compound  symmetry  method  result
CsCl-type VRu  -  DFT (LDA)  cell volume V (2 atoms) 25.89 Å³
Sc2AsSe  R-3m  MACE-MPA-0 (machine-learned potential)  cell volume V (hexagonal axes) 247.8 Å³; number of formula units Z 3
FeRuZn6 intermetallic  Cmcm  DFT (r2SCAN)  cell volume V (Z = 4) 425.9 Å³
Ge5Si7  P3m1  DFT (r2SCAN)  cell volume V (12 atoms) 253.9 Å³
Ag2Mg2CO  R3m  DFT-PBEsol  cell volume V (hexagonal axes, Z = 3) 267.4 Å³
PbZrF6  Fm-3m  DFT (LDA)  cell volume V (32 atoms) 689.4 Å³
sodium molybdenum selenide (NaMoSe3)  Pm-3m  DFT (LDA)  cell volume V 118.3 Å³; number of atoms in the cell 5
ZrV3S5Te3  P3m1  r²SCAN+D3(BJ)  cell volume V (Z = 1) 254.5 Å³; volume per atom 21.20 Å³
zirconium titanium oxide (Zr4TiO10)  Immm  DFT-PBEsol  cell volume V 314.6 Å³; number of formula units Z 2
niobium gallium boride (Nb2GaB2)  P4/mbm  DFT (r2SCAN)  cell volume V 119.2 Å³; number of atoms in the cell 10; volume per atom 11.92 Å³
HfW intermetallic  Fd-3m  DFT (r2SCAN)  cell volume V (Z = 8) 290.1 Å³
PbS2  I4/mcm  DFT (LDA)  cell volume V 266.2 Å³; number of formula units Z 4